Computed values

Calculations on rhombohedral RuRh3In4 (space group R3, No. 146) with phonons alone in r2SCAN, at 300 K yield a mean free path of electrons at 300 K in r2SCAN, with any correction for spin-orbit coupling of 4.0 nm and a phonon-limited resistivity at 300 K in r2SCAN, with any correction for spin-orbit coupling of 52.25 μΩ cm.
With the Boltzmann equation for a metal (on r2SCAN's electron-phonon coupling, with PBEsol's spin-orbit correction), we obtain for cubic HfW7 (space group Im-3m, No. 229) a mean free path of electrons at 300 K in r2SCAN, with any correction for spin-orbit coupling of 23.0 nm, a phonon-limited resistivity at 300 K of 6.11 μΩ cm, a resistivity at 300 K of a square wire 8 nm wide in r2SCAN, with any correction for spin-orbit coupling of 25.8 μΩ cm, a Drude lifetime of the electrons at 300 K in r2SCAN, with any correction for spin-orbit coupling of 24.3 fs, a ratio of the highest to the lowest resistivity by direction in r2SCAN, with any correction for spin-orbit coupling of 1.00 and a phonon-limited resistivity at 300 K along the best direction in r2SCAN, with any correction for spin-orbit coupling of 6.11 μΩ cm.